{"compound": "NbRhCo4", "space_group": "F-43m", "method": "SOGGA", "unit-cell volume [Å³]": 283.7, "number of formula units Z": 4, "volume per atom [Å³]": 11.82}
{"compound": "NaCuAgPS4", "space_group": "I-4", "method": "DFT (r2SCAN)", "unit-cell volume [Å³]": 329.0, "number of formula units Z": 2, "volume per atom [Å³]": 20.56}
{"compound": "NaAlGe", "space_group": "R-3m", "method": "DFT (r2SCAN)", "unit-cell volume (hexagonal axes) [Å³]": 393.8, "number of formula units Z": 6}
{"compound": "TiVW2", "space_group": "Cmmm", "method": "BEEF-vdW", "unit-cell volume (Z = 2) [Å³]": 124.3}
{"compound": "Cu2TiV3(PO4)6", "space_group": "P1", "method": "r²SCAN+U", "unit-cell volume [Å³]": 432.4, "number of formula units Z": 1, "volume per atom [Å³]": 12.01}
{"compound": "CrGeTe2", "space_group": "P-3m1", "method": "PET-OMat-S (machine-learned potential)", "unit-cell volume [Å³]": 103.4, "number of atoms in the cell": 4, "volume per atom [Å³]": 25.84}
{"compound": "AgPb4Se4S4", "space_group": "R3m", "method": "PET-OMAD-S (machine-learned potential)", "unit-cell volume (hexagonal axes) [Å³]": 1052, "number of formula units Z": 3, "volume per atom [Å³]": 26.97}
{"compound": "BaAl2ThN4", "space_group": "P2_1", "method": "r²SCAN+rVV10", "unit-cell volume (Z = 2) [Å³]": 239.5}
{"compound": "LiMnP2S6", "space_group": "C2", "method": "r²SCAN+rVV10", "unit-cell volume [Å³]": 397.6, "number of formula units Z": 2}
{"compound": "Li2GeO3 (lithium metagermanate)", "space_group": "Cmc2_1", "method": "DFT-PBEsol", "unit-cell volume (24 atoms) [Å³]": 254.8}
{"compound": "simple cubic tin", "method": "MACE-MPA-0 (machine-learned potential)", "unit-cell volume [Å³]": 29.20, "number of atoms in the cell": 1}
{"compound": "Y3AlO", "space_group": "Pm-3m", "method": "DFT (r2SCAN)", "unit-cell volume [Å³]": 105.1, "number of atoms in the cell": 5}
{"compound": "Ca4GeSb", "space_group": "P4/mmm", "method": "DFT (r2SCAN)", "unit-cell volume (Z = 1) [Å³]": 192.4, "volume per atom [Å³]": 32.07}
{"compound": "HfMoS3Te", "space_group": "P3m1", "method": "r²SCAN+D3(BJ)", "unit-cell volume (6 atoms) [Å³]": 127.6}
{"compound": "YPSe", "space_group": "P2_1/m", "method": "DFT (r2SCAN)", "unit-cell volume (Z = 2) [Å³]": 128.0}
{"compound": "SrZn2AlGe", "space_group": "C2", "method": "DFT-PBEsol", "unit-cell volume [Å³]": 196.5, "number of formula units Z": 2}
{"compound": "Pr3CCl5", "space_group": "C2/c", "method": "r²SCAN+rVV10", "unit-cell volume (Z = 8) [Å³]": 1881, "volume per atom [Å³]": 26.13}
{"compound": "Sc6Al3GaN10", "space_group": "Amm2", "method": "PET-OMAD-S (machine-learned potential)", "unit-cell volume (40 atoms) [Å³]": 410.7, "volume per atom [Å³]": 10.27}
{"compound": "VP2 (vanadium diphosphide)", "space_group": "C2/m", "method": "DFT (r2SCAN)", "unit-cell volume [Å³]": 163.5, "number of formula units Z": 4, "volume per atom [Å³]": 13.62}
{"compound": "Ni2PdAgIn2", "space_group": "Amm2", "method": "DFT-PBEsol", "unit-cell volume (Z = 2) [Å³]": 209.5}
{"compound": "MgGaF3", "space_group": "R3m", "method": "r²SCAN+rVV10", "unit-cell volume (hexagonal axes, Z = 3) [Å³]": 190.5}
{"compound": "CoRuP2", "space_group": "P21/m", "method": "DFT-PBEsol", "unit-cell volume (8 atoms) [Å³]": 98.92, "volume per atom [Å³]": 12.37}
{"compound": "Cu2SnCl6", "space_group": "R3", "method": "r²SCAN+D3(BJ)", "unit-cell volume (hexagonal axes, 27 atoms) [Å³]": 617.3, "volume per atom [Å³]": 22.86}
{"compound": "FePtSb4", "space_group": "P2/m", "method": "DFT (r2SCAN)", "unit-cell volume [Å³]": 134.0, "number of atoms in the cell": 6}
{"compound": "CsNaLiSb", "space_group": "R3m", "method": "DFT (LDA)", "unit-cell volume (hexagonal axes, 12 atoms) [Å³]": 421.8, "volume per atom [Å³]": 35.15}
{"compound": "La2Pt8NiPd", "space_group": "P-6m2", "method": "DFT-PBEsol", "unit-cell volume [Å³]": 213.7, "number of atoms in the cell": 12, "volume per atom [Å³]": 17.81}
{"compound": "Ti5In2Sb", "space_group": "I4/mmm", "method": "PET-OMAD-S (machine-learned potential)", "unit-cell volume [Å³]": 285.2, "number of atoms in the cell": 16}
{"compound": "Al3CrZr24N32", "space_group": "I4/mmm", "method": "DFT (r2SCAN)", "unit-cell volume (Z = 2) [Å³]": 1463, "volume per atom [Å³]": 12.19}
{"compound": "Ba2Pd2SiGe5", "space_group": "Amm2", "method": "vdW-DF2", "unit-cell volume (20 atoms) [Å³]": 491.8}
{"compound": "Nb6FeRh", "space_group": "Pm-3", "method": "DFT (LDA)", "unit-cell volume [Å³]": 127.6, "number of formula units Z": 1, "volume per atom [Å³]": 15.95}
{"compound": "HfTi2VS8", "space_group": "P2/m", "method": "SevenNet-0 (machine-learned potential)", "unit-cell volume (Z = 1) [Å³]": 233.9, "volume per atom [Å³]": 19.50}
{"compound": "LiCd3InS5", "space_group": "Pm", "method": "HSE06+D3", "unit-cell volume (Z = 2) [Å³]": 463.4}